Computed values

Task: estimate the r²SCAN result for NbZr2Ca3N6 (C2/m).
Answer: field gradient Vzz (Zr) 1.98 ×10²¹ V/m², field gradient's asymmetry (Zr) 0.06, quadrupole coupling size (Zr) 8.41 MHz, highest NQR line (Zr) 2.52 MHz, field gradient Vzz (Nb) 0.30 ×10²¹ V/m² and field gradient's asymmetry (Nb) 0.58

Task: estimate the r²SCAN result for HfPd2Pt5 (Fmmm).
Answer: colour CIELAB (L*) 86, colour CIELAB (a*) -1, colour CIELAB (b*) 2 and colour CIELAB (C*) 2

Q: What does r2SCAN+rVV10 give for SnNa3F7 (Cm)?
A: The shear modulus is 15 GPa and the Young's modulus is 40 GPa.

Q: What does r2SCAN+rVV10 give for Cu2NiGeP4 (P2_1)?
A: The volume is 15.5 Å³ per atom.